Calculated properties

Li$_2$PaWO$_6$ (P$\bar{1}$)
functional: r2SCAN
ω$_p$: 0.24 eV
root-mean-square Fermi velocity: 0.88 ×10⁵ m/s
product of resistivity and mean free path: 791 ×10⁻¹⁶ Ω m²
minimum plasma frequency: 0.19 eV
largest principal plasma frequency: 0.28 eV
ρ$_{0λ}$ along the best axis: 583 ×10⁻¹⁶ Ω m²

LiTh$_2$Ir$_4$Si$_3$ (P$\bar{4}$m2)
functional: r2SCAN
ω$_p$: 3.17 eV
root-mean-square Fermi velocity: 3.36 ×10⁵ m/s
product of resistivity and mean free path: 18.3 ×10⁻¹⁶ Ω m²
minimum plasma frequency: 2.82 eV
largest principal plasma frequency: 3.33 eV
ρ$_{0λ}$ along the best axis: 16.9 ×10⁻¹⁶ Ω m²

GaCrRhO$_6$ (P4$_2$nm)
functional: r2SCAN
ω$_p$: 1.45 eV
root-mean-square Fermi velocity: 1.71 ×10⁵ m/s
product of resistivity and mean free path: 42.9 ×10⁻¹⁶ Ω m²
minimum plasma frequency: 1.23 eV
largest principal plasma frequency: 1.80 eV
ρ$_{0λ}$ along the best axis: 28.7 ×10⁻¹⁶ Ω m²

MgMo$_2$Si$_2$ (P4/mbm)
functional: r2SCAN
ω$_p$: 1.50 eV
root-mean-square Fermi velocity: 3.05 ×10⁵ m/s
product of resistivity and mean free path: 72.8 ×10⁻¹⁶ Ω m²
minimum plasma frequency: 1.13 eV
largest principal plasma frequency: 2.04 eV
ρ$_{0λ}$ along the best axis: 42.2 ×10⁻¹⁶ Ω m²

CuS$_2$ (R$\bar{3}$m)
functional: r2SCAN
ω$_p$: 5.20 eV
root-mean-square Fermi velocity: 6.40 ×10⁵ m/s
product of resistivity and mean free path: 12.1 ×10⁻¹⁶ Ω m²
minimum plasma frequency: 4.84 eV
largest principal plasma frequency: 5.85 eV
ρ$_{0λ}$ along the best axis: 9.44 ×10⁻¹⁶ Ω m²

Zr$_4$Rh$_{12}$P (Im$\bar{3}$m)
functional: r2SCAN
ω$_p$: 4.00 eV
root-mean-square Fermi velocity: 3.45 ×10⁵ m/s
product of resistivity and mean free path: 12.4 ×10⁻¹⁶ Ω m²

La$_4$Ni$_2$In$_5$ (P2/m)
functional: r2SCAN
ω$_p$: 3.32 eV
root-mean-square Fermi velocity: 3.93 ×10⁵ m/s
product of resistivity and mean free path: 18.9 ×10⁻¹⁶ Ω m²
minimum plasma frequency: 2.68 eV
largest principal plasma frequency: 4.12 eV
ρ$_{0λ}$ along the best axis: 13.8 ×10⁻¹⁶ Ω m²

Fe$_3$Ni$_{12}$Pt (P4/mmm)
functional: r2SCAN
ω$_p$: 5.53 eV
root-mean-square Fermi velocity: 4.28 ×10⁵ m/s
product of resistivity and mean free path: 9.91 ×10⁻¹⁶ Ω m²
minimum plasma frequency: 5.35 eV
largest principal plasma frequency: 5.62 eV
ρ$_{0λ}$ along the best axis: 9.08 ×10⁻¹⁶ Ω m²

LiNdGe (P$\bar{6}$2m)
functional: r2SCAN
ω$_p$: 0.56 eV
root-mean-square Fermi velocity: 3.84 ×10⁵ m/s
product of resistivity and mean free path: 720 ×10⁻¹⁶ Ω m²
minimum plasma frequency: 0.37 eV
largest principal plasma frequency: 0.81 eV
ρ$_{0λ}$ along the best axis: 396 ×10⁻¹⁶ Ω m²

Ba6RhPt (Amm2)
functional: r²SCAN+rVV10
ω$_p$: 1.91 eV
root-mean-square Fermi velocity: 2.77 ×10⁵ m/s
product of resistivity and mean free path: 41.3 ×10⁻¹⁶ Ω m²
minimum plasma frequency: 1.60 eV
largest principal plasma frequency: 2.15 eV
ρ$_{0λ}$ along the best axis: 32.5 ×10⁻¹⁶ Ω m²

Sc$_2$InAl$_5$ (Amm2)
functional: r2SCAN
ω$_p$: 4.86 eV
root-mean-square Fermi velocity: 5.96 ×10⁵ m/s
product of resistivity and mean free path: 13.0 ×10⁻¹⁶ Ω m²
minimum plasma frequency: 4.63 eV
largest principal plasma frequency: 5.14 eV
ρ$_{0λ}$ along the best axis: 11.9 ×10⁻¹⁶ Ω m²

ScTi$_2$Ru$_3$ (P4/mmm)
functional: r2SCAN
ω$_p$: 5.32 eV
root-mean-square Fermi velocity: 7.27 ×10⁵ m/s
product of resistivity and mean free path: 13.3 ×10⁻¹⁶ Ω m²
minimum plasma frequency: 5.07 eV
largest principal plasma frequency: 5.45 eV
ρ$_{0λ}$ along the best axis: 12.7 ×10⁻¹⁶ Ω m²